Simulation summary

Task: estimate the r2SCAN+rVV10 result for PrBi (P4/mmm) (remark: 4f levels left out).
Answer: computed band gap Eg 0.00 eV

Q: What does DFT (r2SCAN) give for orthorhombic Pd5 Sn3 Sr1 (Cmcm)?
A: The E_f is -0.61 eV/atom.

Q: What does DFT (r2SCAN) give for monoclinic N4 Pm1 Sm1 Tb2 (P2/m)?
A: The atomic volume is 15.7 Å^3/atom.

Q: What does DFT-PBEsol give for monoclinic Pb6 S1 Se5 (C2/m) (+1% biaxial strain in the (100) plane)?
A: The lowest zone-centre optic mode frequency (negative when imaginary) is 35.32 cm⁻¹.

Q: What does PBEsol+DMFT at 600 K with a fixed double counting give for tetragonal Ir1 Ni4 (I4/m)?
A: The magnetic-ion share of the DMFT DOS at the gap edge where that share is smaller (0 if gapless or if a wide band sets the gap) is 0.00 %.

Task: estimate the DFT (r2SCAN) result for tetragonal Ag1 Mg1 Zn2 (I-4m2).
Answer: 450 nm reflectance 76 %, 550 nm reflectance 79 %, 633 nm reflectance 75 % and 650 nm reflectance 75 %

Task: estimate the r2SCAN+rVV10 with HSE06 band edges result for an Al_Be center in cubic Be1 Cd3 Te4 (P-43m) (in the growth that favours it most).
Answer: E_f(q = +1, EF = E_VBM) -1.12 eV, E_f(q = 0, EF = E_VBM) 0.96 eV and E_f(q = -1, EF = E_VBM) 3.27 eV

Q: What does hybrid DFT (HSE06) give for Sc2W2BC2 (P1) (-1.6% biaxial strain in the (001) plane)?
A: The computed band gap Eg is 0.00 eV.

Task: estimate the DFT (r2SCAN) result for KYO2 (R-3m).
Answer: ρ 4.15 g/cm^3, energy above the convex hull of competing phases -141 meV/atom and energy of cohesion 5.68 eV/atom

Task: estimate the r2SCAN+rVV10 result for orthorhombic Si1 W2(131) surface (Fddd).
Answer: surface energy γ 3.24 J m-2

Q: What does DFT (r2SCAN) give for triclinic Gd2(C2O4)(HPO3)2·4H2O (P-1)?
A: The ΘCW is -0.48 K.

Task: estimate the DFT (r2SCAN) result for tetragonal SmVO4 (samarium vanadate) (I4_1/amd) (remark: 4f moments left out).
Answer: net magnetization 0.00 μB per atom

Task: estimate the HSE06+SOC result for p-type carriers in monoclinic Cd1 Hg1 Te2 (Cm).
Answer: Seebeck coefficient (1e+18 cm⁻³ doping, 900 K) -55 μV K⁻¹, Seebeck coefficient (1e+19 cm⁻³ doping, 900 K) 374 μV K⁻¹, Seebeck coefficient (1e+20 cm⁻³ doping, 900 K) 218 μV K⁻¹ and Seebeck coefficient (1e+21 cm⁻³ doping, 900 K) 74 μV K⁻¹

Task: estimate the DFT (r2SCAN) result for monoclinic Fe3 Sb8 Zn1 (P2/m).
Answer: average energy of a set of vacancies 1.01 eV

Task: estimate the hybrid DFT (HSE06) result for the (010) surface of BiSc2IrO8 (Cmmm) (ending in 2 O over BiSc2IrO4, from the bulk band edges).
Answer: surface electron affinity 5.70 eV

Task: estimate the DFT (r2SCAN) result for Sr2DyNbO6 (P21/c).
Answer: εs 31.7
Experimentally, SrDy0.5Nb0.5O3 (alloy) has a static permittivity of 33 (ceramic, microwave frequency).

Task: estimate the DFT (r2SCAN) result for tetragonal Be2 Ge1 O7 Pr2(201) surface (P-42_1m) (terminated by 2 O, with O beneath, from the bulk band edges) (remark: 4f levels left out).
Answer: E_vac − E_VBM 6.35 eV

Q: What does DFT (r2SCAN) give for tetragonal Cr1 Ru1 Ta1 V1 (P4mm)?
A: The average Bader volume per Ta atom is 14.3 Å³, the average Bader volume per V atom is 10.5 Å³, the average Bader volume per Cr atom is 13.0 Å³ and the average Bader volume per Ru atom is 18.1 Å³.

Q: What does DFT (r2SCAN) give for tetragonal Al8 Eu1 Fe4 (I4/mmm)?
A: The ρλ along the worst axis is 23.2 ×10⁻¹⁶ Ω m² and the degree of transport spin polarisation is 27 %.

Q: What does DFT (r2SCAN) give for rhombohedral Ga2 Mg3 O6 (R3m) (-2.4% biaxial strain in the (0001) plane)?
A: The computed smallest direct gap is 3.663 eV.

Q: What does DFT-PBEsol give for Lu2AsTe (R-3m)?
A: The electronic density of states near the Fermi level (within about 0.2 eV) is 0.342 states/eV per atom, the mean carrier speed at the Fermi energy is 6.617 10⁵ m/s, the Hill shear modulus is 48.39 GPa, the polycrystalline Young's modulus (Hill) is 120.4 GPa, the elastic stiffness coefficient c11 is 140.6 GPa and the elastic stiffness coefficient c12 is 38.40 GPa.

Q: What does DFT-PBEsol give for trigonal Cr4 Mo3 Nb2 (P-3m1)?
A: The computed band gap Eg is 0.00 eV.

Task: estimate the DFT (r2SCAN) result for rhombohedral Al1 Fe1 H6 Li1(2-1-19) surface (R3) (no spin).
Answer: surface energy γ 0.78 J m-2

Q: What does r2SCAN+rVV10 give for SrO(100) [Fm-3m] covered by TiN(100) [Fm-3m] (remark: this method failed a lab check: work of separation)?
A: The work of separation W_sep is 0.752 J m-2.